First-principles data

* orthorhombic K<sub>2</sub>PdSe<sub>10</sub> (Pbam): LDA E<sub>form</sub> -0.37 eV/atom
* triclinic Ag<sub>5</sub>Au<sub>4</sub>Ga (P-1): r²SCAN E<sub>form</sub> -0.07 eV/atom